Calculated properties

Q: What does r²SCAN+rVV10 with HSE06 band edges give for R-3 BaSnF6(11-20) on P63/mmc MoTe2(0001)?
A: The valence-band edge of BaSnF$_{6}$ above that of MoTe$_{2}$ is -5.97 eV and the conduction-band edge of BaSnF$_{6}$ above that of MoTe$_{2}$ is 0.570 eV.

Task: estimate the r2SCAN meta-GGA result for Au6Zn5Ga [Cmmm].
Answer: mean net atomic charge of Au from Bader analysis -0.64 e, mean net atomic charge of Zn from Bader analysis 0.63 e and mean net atomic charge of Ga from Bader analysis 0.66 e

Q: What does r2SCAN meta-GGA give for cubic WV$_{3}$ [Fm$\bar{3}$m, cubic]?
A: The bulk modulus B is 189 GPa.

Q: What does r²SCAN + spin-orbit coupling give for monoclinic TlFeP$_{2}$O$_{8}$ [C2/m, monoclinic]?
A: The magnetocrystalline anisotropy energy per unit volume is 0.17 MJ/m³.

Task: estimate the r²SCAN+rVV10 result for orthorhombic ZnMgCs$_{2}$As$_{2}$ [Ibam, orthorhombic].
Answer: abs(C$_{Q}$) for Mg 3.21 MHz, highest pure quadrupole resonance frequency of magnesium 0.905 MHz, EFG tensor eigenvalue V$_{zz}$ for Zn -0.88 ×10²¹ V/m², asymmetry parameter η of the Zn EFG tensor 0.54, abs(C$_{Q}$) for Zn 2.60 MHz and highest pure quadrupole resonance frequency of zinc 0.742 MHz

Q: What does r2SCAN meta-GGA give for tetragonal RhMnCaGe$_{2}$ [I$\bar{4}$m2, tetragonal]?
A: The C$_{11}$ is 147 GPa, the C$_{12}$ is 65.4 GPa, the C$_{13}$ is 68.7 GPa, the C$_{33}$ is 155 GPa, the C$_{44}$ is 56.6 GPa and the C$_{66}$ is 55.5 GPa.

Task: estimate the DFT (PBEsol) result for monoclinic CdCu$_{2}$SiS$_{2}$Te$_{2}$ [C2, monoclinic].
Answer: softest optical mode frequency at q = 0 (negative if unstable) 50.12 cm^-1

Q: What does r²SCAN+U give for cubic Mn$_{3}$CaRb$_{4}$F$_{12}$ [Im$\bar{3}$m, cubic]?
A: The energy above the convex hull is 2 meV/atom and the ρ is 4.06 g/cc.